Within r²SCAN+rVV10, Tl₃VO₄ (#121) is found to have a unit cell volume (16 atoms) of 327.4 Å³.
Ga₂AlN₃ (#156) was studied in PW91, where its unit cell volume equals 68.88 Å³, its number of formula units Z equals 1 and its volume per atom equals 11.48 Å³.
LaNiGe₂O₇ (#67) was studied in PBE+U, where its unit cell volume equals 553.5 Å³ and its number of formula units Z equals 4.
Within MACE-MPA-0 (machine-learned potential), CeNiZn (#189) is found to have a unit cell volume of 166.9 Å³ and a number of atoms in the cell of 9.
GaAl3P2As2 (Amm2) was studied in GGA-PBEsol, where its unit cell volume (16 atoms) equals 345.3 Å³.
Within r²SCAN, Hf₃MoN₆ (#11) is found to have a unit cell volume of 250.8 Å³ and a number of atoms in the cell of 20.
VCo₂Zn (#123) was studied in GGA-PBEsol, where its unit cell volume (4 atoms) equals 45.35 Å³ and its volume per atom equals 11.34 Å³.
Within GGA-PBEsol, HgZnSeTe (#156) is found to have a unit cell volume (12 atoms) of 339.0 Å³.
Within GGA-PBEsol, Mg₃CdSe₄ (#215) is found to have a unit cell volume of 213.0 Å³, a number of atoms in the cell of 8 and a volume per atom of 26.62 Å³.
Within r²SCAN, CaGaH₅ (#4) is found to have a unit cell volume (Z = 2) of 148.0 Å³.
Y₁₁Ni₄Zn₉ (#65) was studied in r²SCAN, where its unit cell volume equals 1004 Å³, its number of formula units Z equals 2 and its volume per atom equals 20.91 Å³.
Au (#166) was studied in PET-MAD-S 1.6 (machine-learned potential), where its unit cell volume (hexagonal axes) equals 160.7 Å³ and its number of atoms in the cell equals 9.
Within BLYP, KBr₂ (#12) (remark: doubtful) is found to have a unit cell volume (12 atoms) of 556.2 Å³ and a volume per atom of 46.35 Å³.
Within r²SCAN+SOC, Ag₂LiSbTe₄ (#121) is found to have a unit cell volume (16 atoms) of 534.6 Å³ and a volume per atom of 33.41 Å³.
Zr₂Fe₂Cu (#15) was studied in r²SCAN+rVV10, where its unit cell volume (20 atoms) equals 305.2 Å³ and its volume per atom equals 15.26 Å³.
Within r²SCAN, NaScPb₂O₆ (#146) is found to have a unit cell volume (hexagonal axes) of 398.4 Å³, a number of atoms in the cell of 30 and a volume per atom of 13.28 Å³.